DFT results

r²SCAN predicts that a neutral missing germanium atom (V<sub>Ge</sub>) in C40 NbGe<sub>2</sub> (μ_Ge at the Ge-rich limit) has an E<sub>f</sub> (unrelaxed) of 1.94 eV and a change in total magnetization of 0.0 μ_B.
r²SCAN gives CaCo2SiB (space group I4mm) (remark: metallic, and in good metals electrons carry most of the heat) a K/G of 1.20, a longitudinal wave velocity of 6.18 km s⁻¹, a transverse sound velocity of 3.88 km s⁻¹, an average sound velocity of 4.27 km s⁻¹, a T<sub>Debye</sub> of 532 K and a minimal lattice thermal conductivity (k<sub>min</sub>) of 1.4 W m-1 K-1.
r²SCAN predicts that O9 Pa1 Rb3 U2 (space group No. 164) has a ⟨q<sub>Bader</sub>⟩(Rb) of 0.84 e, a ⟨q<sub>Bader</sub>⟩(Pa) of 2.96 e, a ⟨q<sub>Bader</sub>⟩(U) of 2.81 e and a ⟨q<sub>Bader</sub>⟩(O) of -1.23 e.
WC predicts that Cu2 La1 Pd1 (space group No. 160) has a mean density of states in a window of roughly ±0.2 eV centred on E<sub>F</sub> of 0.496 states/eV per atom and a mean magnitude of the group velocity on the Fermi surface of 4.223 10⁵ m/s.
r2SCAN+rVV10 predicts that β-DyH<sub>2</sub>(111)/hexagonal Mo<sub>2</sub>GaC(0001), coincidence cell 2 has a work of separation of 3.02 J/m2, a minimum interfacial distance of 1.86 Å and a Φ(film) − Φ(substrate) of -1.63 eV.
r²SCAN gives Ba2Ag5In5 (space group Pmmm) a colour parameter L* of 85, an a* of -2, a b* of 4 and a C* (CIELAB color) of 5.
HSE06 predicts that Co1 Ni1 Si2 Zr1 (space group No. 119) (+1% axial strain in the [001] direction) has a mean density of states in a window of roughly ±0.2 eV centred on E<sub>F</sub> of 0.242 states/eV per atom, a DOS spin polarization near E<sub>F</sub> of 16.25 %, a maximum local spin moment of 1.523 μ_B, an E<sub>strained</sub> − E<sub>unstrained</sub> of 0.882 meV atom⁻¹ and a σ<sub>uniaxial</sub> (tensile > 0) of 2.135 GPa.
HSE06 gives Cs1 O4 Rb2 Tc1 (space group No. 82) a lowest ω<sub>opt</sub>(Γ) (< 0 if imaginary) of 46.69 1/cm.
HSE06 predicts that Tutton salt K<sub>2</sub>Ni(SO<sub>4</sub>)<sub>2</sub>·6H<sub>2</sub>O has a largest sphere-integrated Ni moment magnitude of 1.74 μ_B.
r2SCAN+rVV10 predicts that Bi2 K3 Mn1 Se6 (space group No. 12) has a mean atomic volume of 28.2 Å3/atom.
r²SCAN predicts that Mo1 Ru3 Ti4 (space group No. 123) has a volume-normalized absorption cross section of a small nanosphere in water (400–700 nm) of 8.3 μm²/μm³ and a volume-normalized absorption cross section of a small nanosphere in water (700–1350 nm) of 4.0 μm²/μm³.
r²SCAN predicts that Al3 Si2 Y2(001) surface (space group No. 12) (12.9 Å thick) has a mean density of states in a window of roughly ±0.2 eV centred on E<sub>F</sub> of 0.378 states/eV per atom.
r²SCAN gives RbAgGe2 (space group P4/mmm) a lowest ω<sub>opt</sub>(Γ) (< 0 if imaginary) of -28.05 1/cm.
G0W0@r2SCAN, with spin-orbit coupling where it matters, at 300 K predicts that O8 Th1 Zr3 (space group No. 111) has a m*<sub>DOS</sub> (holes, G0W0) of 3.02 mₑ.
r2SCAN+U gives Ba2Co2PaO6 (space group R-3m) a mass density of 6.48 g/cm³.
HSE06 predicts that CsRbLi4As2 (space group Pmm2) (remark: doubtful: it includes the strain energy of another functional's geometry) has a formation energy per atom of -0.66 eV/atom.
r2SCAN+SOC gives Pt9 Ti1 V2 (space group No. 123) a magnetocrystalline anisotropy energy per unit volume of 0.58 MJ/m³, a magnetic anisotropy ΔE of 0.32 meV per magnetic atom and a spin part of the magnetisation of 0.20 T.
HSE06 predicts that As8 Te9 (space group No. 166) has a calculated E<sub>gap</sub> with SO coupling of 0.00 eV.
vdW-DF-C09 predicts that Ga4 Se3 Te1 (space group No. 8) (remark: doubtful: the differences between the cells may be largely numerical noise or rounding) has a hole effective mass (harmonic mean over directions) of 0.259 mₑ.
HSE06+D3(BJ) gives Al4 Br1 I3 O4 (space group No. 8) (remark: without LO-TO splitting) a top zone-centre optical mode of 714 1/cm.
LDA gives Cs1 H3 Na2 (space group No. 71) a bulk modulus of 20 GPa.
r2SCAN+SOC gives In3AsSe3 (space group Pmn21) (remark: The undoped crystal's own electrons and holes change the coefficient by 10 μV/K or more up to 10¹⁸ per cm³ at 600 K and up to 10¹⁹ at 900 K, and the second set's often at heavier doping and lower temperature too. Those values, of which some even have their sign reversed, hang on the gap, and on giving electrons and holes the same relaxation time. r2SCAN usually makes a gap too narrow. HSE06 gives these bands a gap of 1.01 eV) an undoped electrical conductivity over relaxation time at 300 K of 4.7e-05 ×10¹⁸ per Ω m s, an undoped electrical conductivity over relaxation time at 600 K of 0.025 ×10¹⁸ per Ω m s and an undoped electrical conductivity over relaxation time at 900 K of 0.24 ×10¹⁸ per Ω m s.
r²SCAN gives RbTl4F5 (space group I4/m) an energy above the convex hull of 46 meV atom⁻¹, a cohesive energy of 3.38 eV/atom, a mass density of 7.62 g/cm³ and a formation energy with SOC of -1.960 eV/atom.
HSE06 predicts that Br2 F4 Ir1 Rb2 (space group No. 139) has a calculated band gap of 1.92 eV.